Formula	Symmetry	System	Theory	Result
Mo₂RuB₂	Pnnm, #58	-	DFT (r2SCAN)	real part of the dielectric function at 633 nm -4.3; ε″(633 nm) 34
PbTi₂RuO₆	Fm-3m, #225	at 8 gigapascals	DFT (PBEsol)	mean atomic volume 11.2 Å3/atom
Sc₃InS₆	R3, #146	-	r²SCAN shifted to the HSE06 gap	refractive index for 589 nm light polarised normal to the c axis 2.89; nc(589 nm) 2.91
Pb5SSe3Te	R3m	-	PET-OMat-S (machine-learned potential)	lowest ω_opt(Γ) (< 0 if imaginary) 18.49 cm^-1